When A15 V3Au is calculated with DFT (PBEsol) (remark: without LO-TO splitting), the ω_max(Γ) is 238 1/cm.

When P8O19 (Pm) is calculated with r2SCAN+rVV10, the average volume per atom is 11.5 A^3/atom.

We ran BLYP on PbZnS2 (P-4m2) and found that its second-order elastic constant C44 is -9.96 GPa.

We ran DFT (PBEsol) on rock-salt BaTe (Fm-3m) (+1.5% uniaxial strain along [001], other dimensions held) and found that its strain energy per atom is 2.062 meV/atom and its uniaxial stress σ (positive in tension) is 1.063 GPa.

When Tc2Si (I4/mmm) is calculated with DFT (r2SCAN), the formation energy per atom is -0.43 eV atom⁻¹.

When Cs6OSe2 (P-3m1) is calculated with HSE06+D3, the magnetic moment is 0.00 Bohr magnetons per atom.

We ran DFT (PBE) on Cu2TiAl (Fm-3m) and found that its crystal density is 6.10 g/cm³, its E_compound − E_competing phases is -57 meV/atom, its cohesive energy Ec is 4.25 eV atom⁻¹ and its density of states at the Fermi level is 0.44 per eV per atom.

We ran r2SCAN+U, with Eu²⁺ and U = 5 eV on EuZr(BO3)2 (P21/m) and found that its lowest empty 4f level in r2SCAN+U is 12.6 eV and its r2SCAN+U energy of the highest occupied 4f state is 1.8 eV.